{"formula": "orthorhombic Ti2Rh3Ge", "sg": "Cmmm", "xc": "DFT-r2SCAN", "imaginary part of the interband dielectric function at 0.5 eV": 29, "imaginary part of the interband dielectric function at 0.75 eV": 31, "imaginary part of the interband dielectric function at 1 eV": 24, "imaginary part of the interband dielectric function at 1.25 eV": 26, "imaginary part of the interband dielectric function at 1.5 eV": 24, "imaginary part of the interband dielectric function at 2 eV": 24}
{"formula": "orthorhombic Sr3ZnGa", "sg": "Cmcm", "xc": "r2SCAN+rVV10", "imaginary part of the interband dielectric function at 0.5 eV": 76, "imaginary part of the interband dielectric function at 0.75 eV": 53, "imaginary part of the interband dielectric function at 1 eV": 29, "imaginary part of the interband dielectric function at 1.25 eV": 19, "imaginary part of the interband dielectric function at 1.5 eV": 17, "imaginary part of the interband dielectric function at 2 eV": 11}
{"formula": "Sc2Pd9Cu", "sg": "P4/mmm", "xc": "DFT-r2SCAN", "imaginary part of the interband dielectric function at 3 eV": 14, "imaginary part of the interband dielectric function at 5 eV": 6.7}
{"formula": "monoclinic TaPd4Cu", "sg": "C2/m", "xc": "DFT-r2SCAN", "imaginary part of the interband dielectric function at 3 eV": 24, "imaginary part of the interband dielectric function at 5 eV": 7.6}